Calculated properties

## BaO6SnSrTi [F-43m]
HSE06 results
remark: doubtful: it includes the strain energy of another functional's geometry
mixing energy relative to Ba2TiSnO6 and Sr2TiSnO6 in the Fm-3m structure: 4.838 meV atom⁻¹